Calculated properties

InB3N2As2 [P3m1] was studied in rev-vdW-DF2, where its unit cell volume (Z = 1) equals 100.7 Å³. Within DFT-PBEsol, rhombohedral ordered Na0.5Li0.5Cl [R-3m, rhombohedral] is found to have a unit cell volume (hexagonal axes, 12 atoms) of 228.2 Å³.